Calculated properties

(101) BaCe2FeS5 surface (No. 140), top layer half a plane of S, then S, Ce and S by r²SCAN => average surface energy of the two slab faces 0.69 J/m2, mean tensile surface stress τ (in-plane average) 0.2 N/m
MoCo3Al2 (P4/mmm), (100) surface, ending in 3 Co over MoAl2 and, on the other side, ending in MoAl2 over 3 Co by r²SCAN => average surface energy of the two slab faces 2.95 J/m2, mean tensile surface stress τ (in-plane average) 2.7 N/m
Ag2In2SeS3 (C2), (20-1) surface, ending in Ag over S and, on the other side, ending in S over In by r2SCAN+rVV10 => average surface energy of the two slab faces 0.53 J/m2, mean tensile surface stress τ (in-plane average) 0.0 N/m
(010) ScPdZn surface (No. 63), top layer 2 Zn, then Pd and, on the other side, top layer Pd, then Sc by r²SCAN => average surface energy of the two slab faces 1.46 J/m2, mean tensile surface stress τ (in-plane average) 1.1 N/m
(101) LaMn2Si2B surface (No. 123), top layer Si, then LaMn and, on the other side, top layer MnB, then Si by r²SCAN => average surface energy of the two slab faces 1.58 J/m2, mean tensile surface stress τ (in-plane average) 1.0 N/m
(10-14) rhombohedral B13C2 surface, top layer 3 B, then 3 B and C and, on the other side, top layer B, then 3 B by r²SCAN => average surface energy of the two slab faces 2.75 J/m2, mean tensile surface stress τ (in-plane average) 0.3 N/m
CsCl-type CaPd (Pm-3m), (111) surface, ending in Pd over Ca and, on the other side, ending in Ca over Pd by r²SCAN => average surface energy of the two slab faces 0.97 J/m2, mean tensile surface stress τ (in-plane average) 1.3 N/m
(110) Mg2B24C surface (No. 118), top layer half a plane of B, then Mg and, on the other side, top layer half a plane of B, then 2 B by r²SCAN => average surface energy of the two slab faces 3.11 J/m2, mean tensile surface stress τ (in-plane average) 0.4 N/m
(100) MgIr4ZnGa2 surface (No. 123), top layer MgIr2Ga, then Ir2ZnGa and, on the other side, top layer Ir2ZnGa, then MgIr2Ga by r²SCAN => average surface energy of the two slab faces 2.04 J/m2, mean tensile surface stress τ (in-plane average) 3.7 N/m
(010) MgTa2S4 surface (No. 44), top layer 2 S, then 2 Ta and, on the other side, top layer Mg, then 2 S by r²SCAN => average surface energy of the two slab faces 0.85 J/m2, mean tensile surface stress τ (in-plane average) -0.4 N/m
(001) CuMnCrO4 surface (No. 74), top layer Cu, then 2 O and, on the other side, top layer Mn2O4, then Cu by r²SCAN => average surface energy of the two slab faces 1.30 J/m2, mean tensile surface stress τ (in-plane average) -0.7 N/m
(001) SrPdSnGe2 surface (No. 107), top layer Sr, then Sn and, on the other side, top layer Pd, then 2 Ge by r²SCAN => average surface energy of the two slab faces 0.86 J/m2, mean tensile surface stress τ (in-plane average) -0.1 N/m
BaSr3O4 (Pm-3m), (100) surface, ending in BaSrO2 over Sr2O2 and, on the other side, ending in Sr2O2 over BaSrO2 by r²SCAN => average surface energy of the two slab faces 0.49 J/m2, mean tensile surface stress τ (in-plane average) 1.8 N/m
(001) FePd3Pt4 surface (No. 139), top layer 2 Pt, then FePd and, on the other side, top layer 2 Pd, then 2 Pt by r²SCAN => average surface energy of the two slab faces 1.83 J/m2, mean tensile surface stress τ (in-plane average) 2.4 N/m
(101) Ca10Bi4O3 surface (No. 139), top layer half a plane of CaO, then Ca, CaO and Ca and, on the other side, top layer half a plane of CaO, then Ca by r2SCAN+rVV10 => average surface energy of the two slab faces 0.59 J/m2, mean tensile surface stress τ (in-plane average) 1.3 N/m
(0001) La2Ni7 surface (No. 166), top layer Ni, then La and, on the other side, top layer La, then 3 Ni by r²SCAN => average surface energy of the two slab faces 1.13 J/m2, mean tensile surface stress τ (in-plane average) 3.3 N/m